Calculated properties

With GGA-PBE, we obtain for HfNb2SnO8 [P-4m2] a unit-cell volume of 140.4 Å³ and a number of atoms in the cell of 12.

With GGA-PBE, we obtain for calcium cadmium zinc oxide (CaCd2ZnO4) [P1] a unit-cell volume (Z = 2) of 255.5 Å³.

With GGA-PBE, we obtain for CsCrP2Te7 [C2] a unit-cell volume (Z = 2) of 884.6 Å³ and a volume per atom of 40.21 Å³.

With r²SCAN, we obtain for the Fe-Co-Pd compound FeCoPd2 [F-43m] a conventional cell volume of 218.3 Å³ and a number of atoms in the cell of 16.

Calculations on calcium cobalt ruthenium germanide (CaCoRuGe2) [I-4m2] with r²SCAN yield a cell volume V of 171.1 Å³, a number of atoms in the cell of 10 and a volume per atom of 17.11 Å³.

With r²SCAN, we obtain for SrLaSnSbO7 [Imma] a unit cell volume of 606.8 Å³ and a number of atoms in the cell of 44.

Calculations on GeS (germanium monosulfide) [Fm-3m] with r2SCAN+rVV10 yield a volume of the unit cell of 154.9 Å³ and a number of atoms in the cell of 8.

Calculations on MgCd3Se2Te2 [Cmm2] with GGA-PBEsol yield a unit cell volume of 491.5 Å³ and a number of formula units Z of 2.